Calculated properties

Within r2SCAN, hexagonal K3LuSi2O7 (P63/mmc) is found to have a unit cell volume (26 atoms) of 397.8 Å³.

tetragonal RuRhSn4 (I422) was studied in r²SCAN+D3(BJ), where its unit cell volume equals 231.9 Å³, its number of formula units Z equals 2 and its volume per atom equals 19.32 Å³.

Within GFN1-xTB (tight binding), rhombohedral Pb3CdSe2Te2 (R-3m) is found to have a unit-cell volume (hexagonal axes) of 665.0 Å³ and a number of formula units Z of 3.

Within r2SCAN, orthorhombic Fe2TaSi (Cmcm) is found to have a cell volume V (16 atoms) of 209.3 Å³.

rhombohedral PbMg2As2O8 (R-3) was studied in r2SCAN, where its volume of the conventional unit cell (hexagonal axes, 39 atoms) equals 476.3 Å³ and its volume per atom equals 12.21 Å³.

AgCu2AuSn2 (I4mm) was studied in vdW-DF-cx, where its unit cell volume (Z = 2) equals 218.6 Å³ and its volume per atom equals 18.22 Å³.

Within PET-OMat-S (machine-learned potential), VO (P4/nmm) (remark: doubtful: it relaxed to a cell whose proportions differ from the given one's by over 8%) is found to have a cell volume of 43.16 Å³, a number of atoms in the cell of 4 and a volume per atom of 10.79 Å³.

rhombohedral YRh4Ga3 (R-3m) was studied in r2SCAN, where its unit-cell volume (hexagonal axes) equals 362.2 Å³ and its number of formula units Z equals 3.

Within HSEsol, MoNi5 (Cmmm) is found to have a cell volume V of 130.0 Å³ and a number of formula units Z of 2.

rhombohedral ScIn3O6 (R3) was studied in PBEsol, where its volume of the unit cell (hexagonal axes, Z = 3) equals 375.0 Å³.

B2 TiRu (Pm-3m) was studied in PBE, where its volume of the conventional unit cell (Z = 1) equals 29.20 Å³ and its volume per atom equals 14.60 Å³.

Within r2SCAN, hexagonal ScSH (P-6m2) is found to have a cell volume of 37.36 Å³ and a number of formula units Z of 1.